Calculated properties

Within DFT (r2SCAN), a Cl–N defect pair (Cl_C–N_i) in 4H-SiC (remark: Cl_C–N_i(+2) is lower with its parts further apart) is found to have a (2+/0) charge transition level above the VBM of 1.51 eV.